We ran PBEsol on V₆RhSi (Pm3̄, no. 200) and found that its volume of the unit cell (8 atoms) is 102.8 Å³. When K₃CdH₅ (I4/mcm, no. 140) is calculated with r2SCAN, the unit cell volume is 673.6 Å³, the number of atoms in the cell is 36 and the volume per atom is 18.71 Å³. We ran r2SCAN on Al2B3N3P2 (Cm) and found that its volume of the unit cell is 202.0 Å³ and its number of formula units Z is 2. When Sr2Cu2SiGe3 (Amm2) is calculated with optB88-vdW, the unit cell volume is 341.8 Å³ and the number of atoms in the cell is 16. We ran r2SCAN+rVV10 on CsCdPuTe3 (Cmcm) and found that its volume of the unit cell is 909.4 Å³, its number of formula units Z is 4 and its volume per atom is 37.89 Å³. We ran WC on CuPt-ordered InGaSb2 (R3m) and found that its cell volume V (hexagonal axes) is 385.9 Å³, its number of formula units Z is 3 and its volume per atom is 32.16 Å³. We ran vdW-DF3-opt1 on InSeBr (P6₃mc, no. 186) and found that its cell volume V is 167.4 Å³ and its number of atoms in the cell is 6. We ran HSE06+D3 on Zn₂P₂SeS₅ (P1̄, no. 2) and found that its unit cell volume is 386.8 Å³ and its number of formula units Z is 2. When HfNbO₄ (Cmmm, no. 65) is calculated with PBE, the volume of the conventional unit cell is 149.8 Å³ and the number of formula units Z is 2. We ran PBE on Ba₃TiO₅ (I4/mcm, no. 140) and found that its cell volume (36 atoms) is 660.4 Å³ and its volume per atom is 18.34 Å³. We ran r2SCAN on K2Ba2Pt3 (I213) and found that its conventional cell volume is 858.5 Å³ and its number of formula units Z is 4. When GaBP₂ (P3m1, no. 156) is calculated with PBE, the unit cell volume (4 atoms) is 64.48 Å³. When Mg₂Cd₃O₅ (Imm2, no. 44) is calculated with optB88-vdW, the unit-cell volume is 297.2 Å³ and the number of atoms in the cell is 20. We ran r2SCAN+rVV10 on Ca₃In₂Sb₄ (Pnnm, no. 58) and found that its cell volume V (Z = 2) is 551.3 Å³. We ran optB88-vdW on W₂MoReSe₈ (Pm, no. 6) and found that its unit-cell volume is 261.9 Å³ and its number of formula units Z is 1. When Sr₂CrOsO₆ (P4/mcc, no. 124) is calculated with r2SCAN+U, the conventional cell volume is 238.4 Å³ and the number of formula units Z is 2. We ran r2SCAN+rVV10 on BaNiRuP₂ (P4/nmm, no. 129) and found that its cell volume (Z = 2) is 190.0 Å³. We ran r2SCAN+U+rVV10 on Cs₃Cr₂Br₉ (P6₃/mmc, no. 194) and found that its unit cell volume is 904.1 Å³ and its number of atoms in the cell is 28. When PdNiGe (P4/nmm, no. 129) is calculated with r2SCAN, the unit cell volume (6 atoms) is 80.96 Å³. We ran r2SCAN on LiTcO4 (Cmcm) and found that its unit cell volume (24 atoms) is 313.4 Å³. We ran PBEsol on Ag3NbTe2S2 (Cmm2) and found that its unit cell volume is 452.4 Å³ and its number of atoms in the cell is 16. When Sr₂CdH₆ (Fm3̄m, no. 225) is calculated with PET-OMAD-S (machine-learned potential), the volume of the conventional unit cell is 447.8 Å³ and the number of formula units Z is 4. We ran r2SCAN+rVV10 on BiPtI (P4/nmm, no. 129) and found that its volume of the unit cell (Z = 2) is 169.6 Å³ and its volume per atom is 28.26 Å³. We ran PBEsol on LaAg2Al2 (I4/mmm) and found that its unit-cell volume is 208.9 Å³ and its number of formula units Z is 2.